DFT results

Ti2WMo3Re4 (R-3m) by DFT (r2SCAN) => net magnetization 0.00 μB per atom
Pb<sub>2</sub>OsBr<sub>6</sub> (No. 225) by r²SCAN+rVV10 => volumetric mass density 7.38 g/cm3, E<sub>compound</sub> − E<sub>competing</sub> phases 293 meV atom⁻¹, atomization energy per atom 3.10 eV atom⁻¹
TlO<sub>4</sub>Cl (No. 216) by DFT (r2SCAN) => calculated smallest direct gap 5.312 eV
Na2WS4 (I-42m) by hybrid DFT (HSE06) => calculated smallest valence-to-conduction band separation at the same k-point 2.24 eV
chalcopyrite LISe by hybrid DFT (HSE06) => calculated band gap 2.57 eV [observed: LiInSe2 (Pna21): band gap 2.83 eV (298 K)]
PbTiO3 (P4mm) by DFT-PBE (remark: doubtful: it relaxed to a cell whose proportions differ from the given one's by over 8%) => calculated band gap 1.92 eV
cubic Laves phase LaIr<sub>2</sub>, substitutional Cu on the Ir site, doped with 25% copper by DFT-PBEsol => DOS within ~0.4 eV of E<sub>F</sub> 0.701 states/eV per atom
PdSc<sub>2</sub>RuTe<sub>2</sub> (No. 115) by hybrid DFT (HSE06) => calculated band gap 0.74 eV